r2SCAN gives Ga5RhZr3 in P-62m, No. 189 an ε_2 at 0.5 eV excluding the intraband (Drude) term of 21, an ε_2 at 0.75 eV excluding the intraband (Drude) term of 24, an ε_2 at 1 eV excluding the intraband (Drude) term of 22, an ε_2 at 1.25 eV excluding the intraband (Drude) term of 19, an ε_2 at 1.5 eV excluding the intraband (Drude) term of 21 and an ε_2 at 2 eV excluding the intraband (Drude) term of 24. B3PW91 predicts that SnY2CaO6 in R3, No. 146 ((10-10) biaxial strain, ε = +3%) has a calculated energy gap of 5.36 eV. r2SCAN predicts that ThTi2O6 (thorium titanate) in C2/c, No. 15 has a density-of-states mass of conduction electrons of 8.5 mₑ, an electron effective density of states (Nc) at 300 K of 6.2e+20 per cm³, an energy separation to the next conduction band of 0.00 eV, an effective hole mass of 3.9 mₑ, a density of states effective mass of holes of 7.3 mₑ and a N_V (300 K) of 5e+20 per cm³. HSE06 gives a H_i center in rooseveltite (bismuth arsenate) a transition level ε(-/+) measured from the VBM of 3.66 eV and a transition level ε(-/+) measured down from the CBM of 1.16 eV. r2SCAN+rVV10 predicts that Fm-3m Ag(111)/R-3m Ba3Nb2O8(0001) (remark: this method failed a lab check: work of separation) has a separation work of 0.379 J/m2. r2SCAN predicts that MnRh6Ga in P4/mmm has a magnetic moment per atom of 0.00 μ_B/atom. r2SCAN gives Cd4SSe2Te in Cmmm, No. 65 a frequency of the lowest Γ-point optical mode (negative values denote imaginary frequencies) of -50.66 cm⁻¹. HSE06 gives a neutral V_Si center (site 1 of 3) in Pt3TaCa2Si4 in P-4m2, No. 115 (40 atoms per supercell) a density of states N(E) averaged over approximately E_F ± 0.4 eV of 0.327 states/eV per atom. r2SCAN predicts that PtLa2Ge in P2_1/m, No. 11 has a density of states at the Fermi level of 0.31 per eV per atom. r2SCAN gives YScRhPd in F-43m a bare plasma frequency ω_pl of 5.75 eV, an RMS Fermi velocity of 6.63 ×10⁵ m/s and a λ × ρ_0 of 10.2 ×10⁻¹⁶ Ω m². r2SCAN predicts that CrTi2 in I4/mmm, No. 139 has an unsigned quadrupole coupling constant (QCC) of Cr of 1.30 MHz and a Cr NQR frequency ν_NQR (highest line) of 0.651 MHz. r2SCAN+rVV10 gives CuP4S3I in Cmce an electric field gradient (EFG) V_zz at copper nuclei of -1.00 ×10²¹ V/m², a η_Q(Cu) of 0.98, an unsigned quadrupole coupling constant (QCC) of Cu of 5.33 MHz, a Cu NQR frequency ν_NQR (highest line) of 3.06 MHz, an electric field gradient (EFG) V_zz at iodine nuclei of 21.9 ×10²¹ V/m² and a η_Q(I) of 0.95. HSE06+BSE gives orthorhombic silicon disulfide a binding energy E_bind of the lowest momentum-direct exciton of 1.143 eV and a refractive index n at 589 nm with electron-hole interaction of 2.194. r2SCAN predicts that In4Sr2Ba in Immm, No. 71 has a density of states at the Fermi level of 0.49 per eV per atom. r2SCAN+SOC predicts that Cr4BiAgO14 in I4, No. 79 (remark: The holes are so heavy that they may hop rather than move in bands, which the calculation assumes) has a S_undoped(900 K) of -850 uV/K. r2SCAN gives Hf3Sc4O12 in P-1, No. 2 a Fröhlich coupling constant α for electrons of 4.72, an electron polaron stabilization energy of 372 meV, an e⁻ polaron eff. mass of 13 mₑ and a mean energy of the longitudinal polar phonons of 73 meV. r2SCAN gives Si in C2/m (at 300 K) a size of cubic forces relative to harmonic forces in per cent for classical thermal motion of 15, a percentage contribution of four-phonon processes to the scattering of heat-carrying phonons of 6 and a 100 × κ_C/(κ_P + κ_C) of 0.00. r2SCAN gives FeThPN in P4/nmm, No. 129 a volume of 17.1 Å³/atom. r2SCAN gives PtPdCa4 in P4/mmm, No. 123 a visible transmittance T_vis at a film thickness of 10 nm of 42 %, a hyperbolic bandwidth of 0.00 eV and an interband ε_2 averaged over 800–2500 nm of 29. r2SCAN gives AgZnAl in P3m1 an ε_2 at 3 eV excluding the intraband (Drude) term of 11 and an ε_2 at 5 eV excluding the intraband (Drude) term of 2.7. r2SCAN predicts that ZnP4O11 (zinc ultraphosphate) in P-1, No. 2 has a calculated energy gap of 5.53 eV. r2SCAN predicts that a neutral V_Ca center in Ir4Ca3Si4 in I-43m, No. 217 (calcium-rich environment) has a formation enthalpy of 2.68 eV. HSE06+SOC predicts that p-type conduction in CaB6 (calcium hexaboride) in Pm-3m, No. 221 has a largest ratio of power factor to scattering time at 300 K of 13 ×10¹⁰ W/(m K² s), a largest ratio of power factor to scattering time at 600 K of 38 ×10¹⁰ W/(m K² s) and a largest ratio of power factor to scattering time at 900 K of 71 ×10¹⁰ W/(m K² s). TASK predicts that a P_Se center (site 2 of 2) in SeO2 (selenium dioxide) in Pmc2_1, No. 26 (substituted fraction x = 1/8) has a M_tot per cell of 0.998 μ_B and a largest single-site spin moment (m_max) of 0.311 μ_B. r2SCAN predicts that Zn4TiHf3 in P4/mmm, No. 123 has a B of 122 GPa. r2SCAN+rVV10 predicts that Y6Ge2BiSe3 in C2/m, No. 12 has an optical reflectivity R at 450 nm of 34 %, an optical reflectivity R at 550 nm of 33 %, an optical reflectivity R at 633 nm of 36 % and an optical reflectivity R at 650 nm of 37 %. r2SCAN with HSE06 band edges predicts that a V_O center in ErNaO2 in C2/c, No. 15 (at (0.21, 0.44, 0.21), Wyckoff 8f) has a zero-phonon transition energy for electron capture by the q = +2 defect of 3.19 eV, a lattice reorganization energy λ (e⁻ capture, initial q = +2) of 1.00 eV, an avg. phonon energy (e⁻ capture at q = +2) of 47 meV, a lower limit on the Huang–Rhys factor for electron capture by a center of charge +2 of 21.2, a classical energy barrier to non-radiative electron capture by the defect in charge state +2 of 1.21 eV and a luminescence peak if a centre of charge +2 captures an electron radiatively of 2.20 eV. r2SCAN+rVV10 predicts that the 121Sb Mössbauer spectrum of BaMgSbF in P4/nmm has a δ(Sb) relative to InSb of 1.25 mm/s, a Sb quadrupole coupling constant of -0.25 mm/s, an electric field gradient (EFG) V_zz at antimony nuclei of 0.58 ×10²¹ V/m² and a η_Q(Sb) of 0.00. r2SCAN gives Ti4AlSn in C2/m an elastic modulus c11 of 219 GPa, an elastic modulus c12 of 76.4 GPa, an elastic modulus c13 of 66.5 GPa, an elastic modulus c22 of 200 GPa, an elastic modulus c23 of 98.8 GPa and an elastic modulus c33 of 198 GPa. r2SCAN gives VRh in P4/mmm a rigidity modulus of 99.0 GPa, a tensile modulus of 263 GPa, a Poisson's ratio of 0.33, a theoretical density of 9.53 g/cm^3, a B of 254 GPa and a Ranganathan–Ostoja-Starzewski anisotropy index of 1.1. r2SCAN+rVV10 shifted to the HSE06 gap gives TlCsSe4 in Cm, No. 8 a high-frequency dielectric constant ε_∞ of 31.5, a long-wavelength birefringence of 5.608, an optical birefringence at 589 nm of 2.749, an E_onset (direct absorption, α = 1/μm) of 0.41 eV and a calculated blueshift of the absorption onset from the bandgap of 0.05 eV. r2SCAN+rVV10 gives Gd2BaS4 in Pnma, No. 62 (temp. 600 K) an a-axis phonon thermal conductivity κ_ph of 1.1 W/(m·K), a lattice thermal conductivity along the b axis of 2.4 W/(m·K) and a lattice thermal conductivity κ_l in the c direction of 1.4 W/(m·K).